Calculated properties

With r2SCAN+rVV10, we obtain for Rb4Bi2Si2O7(CO3)2 [R-3] a cell volume V (hexagonal axes, 69 atoms) of 1090 Å³ and a volume per atom of 15.79 Å³.
Calculations on Ca4Bi2Se [Fd-3m] with r²SCAN yield a cell volume V (56 atoms) of 2173 Å³.
With SG4, we obtain for Zn2Al [#65] a cell volume V of 179.9 Å³ and a number of atoms in the cell of 12.
Calculations on NaCl·H2O [#51] with r2SCAN+rVV10 yield a cell volume V of 137.0 Å³ and a number of atoms in the cell of 10.
With r²SCAN, we obtain for In2AsSb [#25] a cell volume V of 381.1 Å³ and a number of formula units Z of 3.
With r²SCAN, we obtain for Nb2V10Au3Hg [#42] a cell volume V (64 atoms) of 988.8 Å³ and a volume per atom of 15.45 Å³.
With rVV10, we obtain for PtSnV2Se8 [C2/m] a cell volume V of 551.5 Å³, a number of formula units Z of 2 and a volume per atom of 22.98 Å³.
Calculations on CsTi2Br9 [#13] with r2SCAN+rVV10 yield a cell volume V of 740.2 Å³ and a number of formula units Z of 2.
Calculations on LuTiSi [P4/nmm] with r²SCAN yield a cell volume V of 116.6 Å³ and a number of formula units Z of 2.
With MACE-MPA-0 (machine-learned potential), we obtain for Ti3Ni5 [Amm2] a cell volume V of 201.9 Å³, a number of atoms in the cell of 16 and a volume per atom of 12.62 Å³.
Calculations on NbVMo3 [Cmcm] with r²SCAN yield a cell volume V of 310.2 Å³ and a number of atoms in the cell of 20.
With MACE-MPA-0 (machine-learned potential), we obtain for Sn3PO4F3 [#146] a cell volume V (hexagonal axes) of 616.2 Å³, a number of formula units Z of 3 and a volume per atom of 18.67 Å³.
With r2SCAN+rVV10, we obtain for ScNi2P2 [#139] a cell volume V (10 atoms) of 128.0 Å³ and a volume per atom of 12.80 Å³.
With r2SCAN+rVV10, we obtain for Li2BaPbS4 [#121] a cell volume V of 386.1 Å³ and a number of formula units Z of 2.
Calculations on YMn5Al7 [#8] with r²SCAN yield a cell volume V (26 atoms) of 405.9 Å³.
Calculations on Bi4O7 [#2] with r2SCAN+D3(BJ)-ATM yield a cell volume V of 339.8 Å³, a number of formula units Z of 2 and a volume per atom of 15.45 Å³.